{"compound": "TiVMoCo", "space_group": "P4mm", "system": "(110) surface, 10.6 Å film", "method": "DFT (PBEsol)", "surface energy [J/m2]": 2.53}
{"compound": "C5Hf4Zr", "space_group": "No. 87", "system": "(110) facet, slab thickness = 5.2 Å", "method": "HSEsol", "remark": "doubtful: it includes the strain energy of another functional's geometry", "surface energy [J/m2]": 3.23}
{"compound": "Gd4Al4O11", "space_group": "Pm", "system": "(121) surface", "method": "r2SCAN meta-GGA", "surface energy [J/m2]": 1.47}
{"compound": "LaNiSb", "space_group": "No. 194", "system": "(0001) facet, top layer a half-occupied layer of La, then NiSb", "method": "r2SCAN meta-GGA", "surface energy [J/m2]": 1.25}
{"compound": "Cd3HgS2Te2", "space_group": "No. 156", "system": "(11-20) facet, slab thickness = 6.5 Å", "method": "r2SCAN meta-GGA", "surface energy [J/m2]": 0.23}
{"compound": "Be3O4Zn", "space_group": "No. 121", "system": "(102) facet, top layer O, then ZnBe3O2", "method": "r2SCAN meta-GGA", "surface energy [J/m2]": 1.27}
{"compound": "Bi2Se2Te", "space_group": "No. 160", "system": "(01-18) facet", "method": "r2SCAN meta-GGA", "surface energy [J/m2]": 0.26}
{"compound": "Co2CuHfInSn2Ta2", "space_group": "No. 156", "system": "(10-13) facet, treated as non-magnetic", "method": "r2SCAN meta-GGA", "remark": "may be polar", "surface energy [J/m2]": 2.14}
{"compound": "Be2S3Zn", "space_group": "No. 43", "system": "(010) facet, top layer ZnBeS2, then S", "method": "r2SCAN meta-GGA", "surface energy [J/m2]": 0.62}
{"compound": "BeSnP2", "space_group": "I-42d", "system": "(110) surface", "method": "r2SCAN meta-GGA", "surface energy [J/m2]": 1.00}
{"compound": "AgGaS4Zn2", "space_group": "No. 121", "system": "(101) facet", "method": "r2SCAN meta-GGA", "surface energy [J/m2]": 0.56}
{"compound": "MgS5Zn4", "space_group": "No. 82", "system": "(120) facet", "method": "r2SCAN meta-GGA", "surface energy [J/m2]": 0.57}
{"compound": "CsF4Sb", "space_group": "No. 55", "system": "(010) facet, top layer 2 F, then a half-occupied layer of Sb and 2 F", "method": "r2SCAN meta-GGA", "surface energy [J/m2]": 0.15}
{"compound": "CuO8P2Zn2", "space_group": "No. 2", "system": "(001) facet, slab thickness = 18.4 Å", "method": "HSE06 hybrid DFT", "surface energy [J/m2]": 0.28}
{"compound": "Ca2PtSi2", "space_group": "No. 12", "system": "(20-1) facet", "method": "r2SCAN meta-GGA", "surface energy [J/m2]": 0.65}
{"compound": "Ge3RhSm2", "space_group": "No. 69", "system": "(110) facet", "method": "r2SCAN meta-GGA", "surface energy [J/m2]": 1.11}
{"compound": "ZrGeSi", "space_group": "Cmcm", "system": "(010) surface", "method": "r2SCAN meta-GGA", "surface energy [J/m2]": 1.41}
{"compound": "As3Au", "space_group": "No. 122", "system": "(103) facet", "method": "r2SCAN+rVV10", "surface energy [J/m2]": 0.50}
{"compound": "Co2AgAl4", "space_group": "R3m", "system": "(11-20) surface, 5.6 Å film", "method": "WC", "remark": "doubtful: it includes the strain energy of another functional's geometry", "surface energy [J/m2]": 1.60}
{"compound": "Ag2O7S2", "space_group": "No. 2", "system": "(100) facet, top layer O, then O, O and 2 Ag", "method": "r2SCAN meta-GGA", "surface energy [J/m2]": 0.17}
{"compound": "ClGeI2", "space_group": "No. 12", "system": "(110) facet", "method": "r2SCAN+rVV10", "surface energy [J/m2]": 0.10}
{"compound": "Co4GaTi3", "space_group": "No. 166", "system": "(12-38) facet", "method": "r2SCAN meta-GGA", "surface energy [J/m2]": 2.72}
{"compound": "TaBeGa", "space_group": "Imma", "system": "(121) surface", "method": "r2SCAN meta-GGA", "surface energy [J/m2]": 2.25}
{"compound": "Na2S2O7", "space_group": "P-1", "system": "(100) surface", "method": "r2SCAN meta-GGA", "surface energy [J/m2]": 0.22}